Calculated properties

According to DD-RSH-CAM, N on O's site in AgZnAsO4 (I-4) has a (+/0) donor level above the valence band of 0.88 eV, a (+/0) donor level below the conduction band of 3.96 eV, a (0/-) acceptor level above the valence band of 2.74 eV and a (0/-) acceptor level below the conduction band of 2.10 eV.
At the r2SCAN+rVV10 with HSE06 band edges level, N on S's site in Cd4Se3S (Pmn21) (remark: further charges may be stable) shows a (0/-) acceptor level above the valence band of 0.45 eV and a (0/-) acceptor level below the conduction band of 1.28 eV.
According to r2SCAN+rVV10 with HSE06 band edges, Se on Ga's site in Ga5As3Se3 (Pmm2) (site 2h at 0.5 0.17 0.5) has a (+/0) donor level above the valence band of 0.46 eV, a (+/0) donor level below the conduction band of 1.01 eV, a (0/-) acceptor level above the valence band of 0.56 eV and a (0/-) acceptor level below the conduction band of 0.90 eV.
At the r2SCAN with HSE06 band edges level, an interstitial H atom in Sr3Mg2Cu2As4 (P-3m1, #164) shows a (0/-) acceptor level above the valence band of 0.02 eV and a (0/-) acceptor level below the conduction band of 0.98 eV.